At the DFT-HSE06 level, TeSe2 [R-3m] shows a calculated bandgap energy of 0.41 eV. At the DFT-HSE06 level, Ba3Rh(BO3)3 [R-3] shows a calculated bandgap energy of 3.81 eV. According to DFT-PBEsol, TiMnSb [P4/nmm] has a calculated bandgap energy of 0.00 eV. According to vdW-DF-C09, the CaAu2Zn5 (010) surface [Immm] (film thickness 11.1 Å) has a calculated bandgap energy of 0.00 eV. At the DFT-HSE06 level, Mn3SnO8 [P2] shows a calculated bandgap energy of 2.22 eV. At the r²SCAN+rVV10 level, IrNb3S8 [C2/m] shows a calculated bandgap energy of 0.00 eV. According to DFT-HSE06, Ba2Ca2BiSbS [I4mm] has a calculated bandgap energy of 1.02 eV. At the DFT-r2SCAN level, KNa(O2)3 [P-1] shows a calculated bandgap energy of 0.21 eV.